DFT results

Task: estimate the MACE-MPA-0 (machine-learned potential) result for TiAl2BaO6 (space group P4/mmm).
Answer: cell volume V 106.5 Å³, number of atoms in the cell 10 and volume per atom 10.65 Å³

Task: estimate the CHGNet 0.3.0+D3(BJ) (machine-learned potential) result for Ga4P3Sb (space group Amm2).
Answer: cell volume V 348.5 Å³ and number of formula units Z 2